First-principles data

Within r2SCAN, La2MnZnAs2O2 in P-4m2 is found to have a vibrational free energy (50 K) of 37 meV/atom, a vibrational free energy (100 K) of 33 meV/atom, a vibrational free energy (200 K) of 16 meV/atom, a vibrational free energy (298 K) of -12 meV/atom, a vibrational free energy (600 K) of -138 meV/atom and a vibrational free energy (1000 K) of -364 meV/atom.

Within r2SCAN+U, the cobalt gallium chromium oxide CoGaCrO4 in P4122 is found to have a vibrational free energy (50 K) of 72 meV/atom, a vibrational free energy (100 K) of 71 meV/atom, a vibrational free energy (200 K) of 65 meV/atom, a vibrational free energy (298 K) of 51 meV/atom, a vibrational free energy (600 K) of -24 meV/atom and a vibrational free energy (1000 K) of -179 meV/atom.

Ru3Al2B2 in Cmmm was studied in r2SCAN, where its vibrational free energy (50 K) equals 58 meV/atom, its vibrational free energy (100 K) equals 57 meV/atom, its vibrational free energy (200 K) equals 47 meV/atom, its vibrational free energy (298 K) equals 29 meV/atom, its vibrational free energy (600 K) equals -63 meV/atom and its vibrational free energy (1000 K) equals -242 meV/atom.

Sr3Si2P4 in C2/c was studied in r2SCAN+rVV10, where its vibrational free energy (50 K) equals 41 meV/atom, its vibrational free energy (100 K) equals 38 meV/atom, its vibrational free energy (200 K) equals 23 meV/atom, its vibrational free energy (298 K) equals -2 meV/atom, its vibrational free energy (600 K) equals -121 meV/atom and its vibrational free energy (1000 K) equals -336 meV/atom.

Al2SiSe in I-42d was studied in r2SCAN, where its vibrational free energy (50 K) equals 46 meV/atom, its vibrational free energy (100 K) equals 43 meV/atom, its vibrational free energy (200 K) equals 30 meV/atom, its vibrational free energy (298 K) equals 7 meV/atom, its vibrational free energy (600 K) equals -103 meV/atom and its vibrational free energy (1000 K) equals -306 meV/atom.

Sr2BN2F in Pnma was studied in r2SCAN, where its vibrational free energy (50 K) equals 70 meV/atom, its vibrational free energy (100 K) equals 68 meV/atom, its vibrational free energy (200 K) equals 55 meV/atom, its vibrational free energy (298 K) equals 35 meV/atom, its vibrational free energy (600 K) equals -65 meV/atom and its vibrational free energy (1000 K) equals -252 meV/atom.

Within r2SCAN, TaIr7 intermetallic in Fm-3m is found to have a vibrational free energy (50 K) of 26 meV/atom, a vibrational free energy (100 K) of 22 meV/atom, a vibrational free energy (200 K) of 2 meV/atom, a vibrational free energy (298 K) of -30 meV/atom, a vibrational free energy (600 K) of -171 meV/atom and a vibrational free energy (1000 K) of -418 meV/atom.

Within r2SCAN+U+rVV10, Co(O2)F2 in P2/c is found to have a vibrational free energy (50 K) of 55 meV/atom, a vibrational free energy (100 K) of 51 meV/atom, a vibrational free energy (200 K) of 32 meV/atom, a vibrational free energy (298 K) of 5 meV/atom, a vibrational free energy (600 K) of -118 meV/atom and a vibrational free energy (1000 K) of -337 meV/atom.

Within r2SCAN+U, Y2MnF8 in C2/m is found to have a vibrational free energy (50 K) of 49 meV/atom, a vibrational free energy (100 K) of 48 meV/atom, a vibrational free energy (200 K) of 37 meV/atom, a vibrational free energy (298 K) of 17 meV/atom, a vibrational free energy (600 K) of -84 meV/atom and a vibrational free energy (1000 K) of -276 meV/atom.

Within r2SCAN, BaNi2Ge in Pmmn is found to have a vibrational free energy (50 K) of 27 meV/atom, a vibrational free energy (100 K) of 21 meV/atom, a vibrational free energy (200 K) of -1 meV/atom, a vibrational free energy (298 K) of -35 meV/atom, a vibrational free energy (600 K) of -182 meV/atom and a vibrational free energy (1000 K) of -436 meV/atom.

Within r2SCAN, luberoite (Pt5Se4) is found to have a vibrational free energy (50 K) of 29 meV/atom, a vibrational free energy (100 K) of 25 meV/atom, a vibrational free energy (200 K) of 5 meV/atom, a vibrational free energy (298 K) of -26 meV/atom, a vibrational free energy (600 K) of -163 meV/atom and a vibrational free energy (1000 K) of -406 meV/atom.

Within r2SCAN, Cs3(B12H12)Cl in R-3m is found to have a vibrational free energy (50 K) of 169 meV/atom, a vibrational free energy (100 K) of 166 meV/atom, a vibrational free energy (200 K) of 158 meV/atom, a vibrational free energy (298 K) of 147 meV/atom, a vibrational free energy (600 K) of 90 meV/atom and a vibrational free energy (1000 K) of -27 meV/atom.

the gallium chromium selenide GaCr4Se8 in F-43m was studied in r2SCAN, where its vibrational free energy (50 K) equals 30 meV/atom, its vibrational free energy (100 K) equals 26 meV/atom, its vibrational free energy (200 K) equals 7 meV/atom, its vibrational free energy (298 K) equals -23 meV/atom, its vibrational free energy (600 K) equals -159 meV/atom and its vibrational free energy (1000 K) equals -398 meV/atom.

Within r2SCAN, CsAs3O8 in C2/c is found to have a vibrational free energy (50 K) of 77 meV/atom, a vibrational free energy (100 K) of 75 meV/atom, a vibrational free energy (200 K) of 65 meV/atom, a vibrational free energy (298 K) of 49 meV/atom, a vibrational free energy (600 K) of -35 meV/atom and a vibrational free energy (1000 K) of -199 meV/atom.

Within r2SCAN+rVV10, Ba4BiSbO in I4mm is found to have a vibrational free energy (50 K) of 17 meV/atom, a vibrational free energy (100 K) of 8 meV/atom, a vibrational free energy (200 K) of -24 meV/atom, a vibrational free energy (298 K) of -67 meV/atom, a vibrational free energy (600 K) of -246 meV/atom and a vibrational free energy (1000 K) of -542 meV/atom.

Rb4Mg3H10 in Cmce was studied in r2SCAN, where its vibrational free energy (50 K) equals 102 meV/atom, its vibrational free energy (100 K) equals 99 meV/atom, its vibrational free energy (200 K) equals 88 meV/atom, its vibrational free energy (298 K) equals 71 meV/atom, its vibrational free energy (600 K) equals -10 meV/atom and its vibrational free energy (1000 K) equals -167 meV/atom.